DFT results

crystal	symmetry	method	theoretical absorption threshold measured from the band-gap energy [eV]	lowest photon energy with direct absorption coefficient α_dir ≥ 10 μm⁻¹ [eV]	linear absorption coefficient (direct transitions, 589 nm) [per μm]	η_max of an ideal 0.5 μm thick solar cell (direct transitions only) [%]
CrCmOS₂	No. 12	r2SCAN shifted to the HSE06 gap	0.94	2.51	0.14	9.6